Within BEEF-vdW, NbS$_2$ (niobium disulfide) [R$\bar{3}$m] is found to have a unit cell volume (hexagonal axes) of 191.9 Å³ and a number of formula units Z of 3.